Calculated properties

Formula & Space group & Method & Result \\
\hline
rhombohedral CsGeBr3 & - & r2SCAN+rVV10 & unit cell volume (hexagonal axes, Z = 3) 520.2 Å³ \\
Y5Si2Bi2 & Cmce, No. 64 & r2SCAN+rVV10 & unit cell volume 958.7 Å³; number of formula units Z 4; volume per atom 26.63 Å³ \\
SnHfO3 & R3m & WC & unit cell volume (hexagonal axes, Z = 3) 213.8 Å³ \\
IrPt3Cu2Al3 & Pmm2 & MACE-MPA-0 (machine-learned potential) & unit cell volume (9 atoms) 150.4 Å³ \\
Al3S4 & C2/m & r2SCAN+D4 & unit cell volume (Z = 2) 242.7 Å³ \\
HfTiN2Br2 & Pmmn & r2SCAN+D3 & unit cell volume 235.7 Å³; number of atoms in the cell 12 \\
LaGdB12 & Fm-3m & GGA-PBEsol & unit cell volume 555.7 Å³; number of atoms in the cell 56 \\
Pt5Ge & P-1, No. 2 & PET-OMAD-S (machine-learned potential) & unit cell volume (6 atoms) 90.20 Å³ \\